DFT-r2SCAN gives GeSiO4 [No. 5] a volume of the conventional unit cell of 397.4 Å³ and a number of formula units Z of 4. BEEF-vdW predicts that Rb3K3OTe2 [No. 42] has a volume of the conventional unit cell (Z = 4) of 1381 Å³. r²SCAN+rVV10 predicts that C10H7As3 [P-1] has a volume of the conventional unit cell of 520.1 Å³, a number of formula units Z of 2 and a volume per atom of 13.00 Å³. DFT-HSE06 predicts that Cu2ZnMn(AsO4)2 [No. 12] has a volume of the conventional unit cell of 321.4 Å³ and a number of atoms in the cell of 28. DFT-r2SCAN gives LiWMoAl2B2 [Cmcm] a volume of the conventional unit cell of 337.4 Å³ and a number of formula units Z of 4. DFT-r2SCAN predicts that Cd4ZnTe5 [No. 44] has a volume of the conventional unit cell of 676.2 Å³ and a number of formula units Z of 2. DFT-r2SCAN gives SrRhO3 [I4/mcm] a volume of the conventional unit cell of 242.4 Å³ and a number of atoms in the cell of 20. SevenNet-l3i5+D3(BJ) (machine-learned potential) predicts that InGaO3 [No. 8] has a volume of the conventional unit cell (20 atoms) of 244.8 Å³ and a volume per atom of 12.24 Å³.